compound  symmetry  theory  mean distance from Ag to its 12 nearest neighbours [Å]
orthorhombic Ag3 Cu1 Ga4 Pt8  No. 71  r²SCAN  2.798